Simulation summary

C9H12CuN2O7 [P-1]; HSE06; largest magnitude of the magnetisation integrated over one Cu-centred atomic sphere 0.76 μB
Nb2Ti [Fd-3m]; r²SCAN; E_form 0.22 eV/atom
Pnma Sr2Ge(001)/Pnma NaMgF3(010); r²SCAN+rVV10 with HSE06 band edges; valence band lineup (film measured from the substrate) 7.39 eV; conduction band lineup (film measured from the substrate) -1.44 eV
AlLi5S4 [P21/m]; r²SCAN; main component Vzz of the EFG tensor at Al -0.26 ×10²¹ V/m²; EFG asymmetry parameter η at the Al site 0.35; magnitude of CQ(Al) 0.912 MHz; highest-frequency Al NQR line 0.268 MHz
In3AlP3As [Amm2]; GAM; V/N 25.7 Å³ per atom
IrMoSi [Pnma]; r²SCAN; energy span of the magnon dispersion 174 meV
AlVAsO [P4/nmm]; r²SCAN; real relative permittivity (n² − k²) at 633 nm 18; imaginary permittivity ε″ at 633 nm 13
Ba4OCl6 [P63mc]; r²SCAN+rVV10; in-plane (ab) hole effective mass 9.8 mₑ; mh* along c 16 mₑ